HSE06 predicts that AgNi2CoF8 in Cmmm has a computed lowest direct bandgap of 0.54 eV.
r2SCAN shifted to the HSE06 gap gives RbK2Gd(AsO4)2 in P-3m1 an ordinary-ray index of refraction at a wavelength of 589 nm of 1.69 and a RI at 589 nm (along c) of 1.71.
r2SCAN gives BaLaPd4In2 in P-6m2 a dip position in the reflection spectrum of 470 nm and a reflectivity at the dip of 38 %.
r2SCAN with hybrid band edges gives SiO1.71N0.19 on top of GaN (remark: a learned potential made the glass) a band offset VBM(GaN) − VBM(Si1O1.71N0.19) of 1.538 eV.
r2SCAN gives the Si(Hf)-B(Si) complex in hafnon (hafnium(IV) silicate) a trap level Et − Ev (0/-) of 0.75 eV, a trap level Et − Ev (-/2-) of 4.96 eV and a trap level Et − Ev (2-/3-) of 5.53 eV.
r2SCAN+rVV10 gives MgGa2SiP4 in I-42m a volumetric mass density of 3.21 g/cm^3, a signed distance to the hull of all other phases (positive above) of 18 meV per atom and a cohesive energy per atom of 3.86 eV atom⁻¹.
r2SCAN predicts that chromium vanadium telluride (Cr2VTe4) in C2/m has an electron occupation of the 5p subshell per tellurium atom of 4.5 and a band center ε_5p − EF of occupied Te states of -3.18 eV.
r2SCAN+U gives CoZrSbO6 in P42nm a Co spin moment magnitude (with SOC) of 3.07 μ_B.
PET-MAD-S 1.6 (machine-learned potential) gives intermetallic Lu3Ru2In in P4/mmm a volume per atom of 20 Å3/atom.
r2SCAN+rVV10 predicts that magnesium tin antimonide (MgSnSb) in P21/m has a Sn 5s PDOS at EF (states/eV/Sn atom) of 0.051, a Sn 5p PDOS at EF (states/eV/Sn atom) of 0.24, a Sb 5s PDOS at EF (states/eV/Sb atom) of 0.007 and a Sb 5p PDOS at EF (states/eV/Sb atom) of 0.35.
r2SCAN gives ordered Ba0.5Ca0.5Al2O4 in P-31m an electron DOS effective mass of 0.41 m₀, an effective density of states at the conduction band edge at 300 K of 6.6e+18 per cm³, an E_CB2 − E_CB1 of 1.79 eV, a hole effective mass of 4.4 m₀, a density-of-states mass md* for holes of 7.0 m₀ and an effective density of states in the valence band at 300 K of 4.6e+20 per cm³.
r2SCAN with HSE06 band edges gives substitutional vanadium on the Mg site in ordered Mg0.25Zn0.75S in I-42m a trap level Et − Ev (2+/+) of 0.19 eV, a trap depth Ec − Et (2+/+) of 3.43 eV, a trap level Et − Ev (+/0) of 2.12 eV and a trap depth Ec − Et (+/0) of 1.49 eV.
r2SCAN + spin-orbit coupling gives Zn2Mn(PO4)2 in P-1 a magnetic polarization J (spin only) of 0.39 T.
r2SCAN gives Li3PaGe2Se6 in C2/m a formation enthalpy of -1.1 eV atom⁻¹.
r2SCAN+rVV10 predicts that lanthanum bismuth selenide (La6BiSe5) in C2/m has an electron occupation of the 5d subshell per lanthanum atom of 2.1, an electron occupation of the 4f subshell per lanthanum atom of 0.2, a band center ε_4f − EF of occupied La states of -2.17 eV, an electron occupation of the 6s subshell per bismuth atom of 1.5, a band center ε_6s − EF of occupied Bi states of -11.00 eV and an electron occupation of the 6p subshell per bismuth atom of 3.6.
r2SCAN predicts that Sm(OH)2Cl in Pnma has a C11 of 84.5 GPa, a C12 of 46.1 GPa, a C13 of 11.8 GPa, a C22 of 146 GPa, a C23 of 53.4 GPa and a C33 of 78.3 GPa.
r2SCAN gives BaSr in Cmmm an absorption cross section per unit volume of a small sphere in water from 400 to 700 nm of 60 μm²/μm³ and an absorption cross section per unit volume of a small sphere in water from 700 to 1350 nm of 10 μm²/μm³.
HSE06 predicts that silver aluminum titanium sulfide (Ag2AlTi2S6) in C2/m has a computed band gap of 1.3 eV.
r2SCAN+rVV10 with HSE06 band edges gives a Te(i) center in BiSb3Te6 in Cm (Δμ at the growth limit of lowest defect ΔHf) an energy of formation for net charge +4 with the electron chemical potential at the VBM of 1.95 eV, an energy of formation for net charge +3 with the electron chemical potential at the VBM of 2.27 eV, an energy of formation for net charge +2 with the electron chemical potential at the VBM of 2.12 eV, an energy of formation for net charge +1 with the electron chemical potential at the VBM of 2.34 eV, an energy of formation for net charge 0 with the electron chemical potential at the VBM of 2.53 eV and an energy of formation for net charge -2 with the electron chemical potential at the VBM of 4.00 eV.
r2SCAN+rVV10 gives cesium holmium magnesium chloride (CsHoMgCl6) in P312 (remark: 4f levels left out) an energy above the convex hull of 39 meV per atom and a volumetric mass density of 3.01 g/cm^3.
r2SCAN+rVV10 predicts that Sb8Se3 in R-3m has a L* of 84, an a* coordinate in CIELAB color space of -2, a colour coordinate b* of 0.00 and a C* (CIELAB color) of 2.
r2SCAN+rVV10 and r2SCAN gives silver indium aluminum selenide (Ag3InAl2Se6) in I-4 (remark: signs depend on the cell's orientation) a piezoelectric charge coefficient d14 of -20.5 pC/N, a piezoelectric charge coefficient d15 of 0.7 pC/N, a piezoelectric charge coefficient d31 of 0.9 pC/N and a piezoelectric charge coefficient d36 of -5.9 pC/N.
r2SCAN-L predicts that Ga3P2As in P3m1 ((0001) plane strained biaxially by -1.5%) has a volume per atom of 21 Å3/atom.
r2SCAN predicts that V4Cr2C3S3 in C2/c has a V 3d PDOS at EF (states/eV/V atom) of 0.36, a Cr 3d PDOS at EF (states/eV/Cr atom) of 0.11, a C 2p PDOS at EF (states/eV/C atom) of 0.018 and a S 3p PDOS at EF (states/eV/S atom) of 0.023.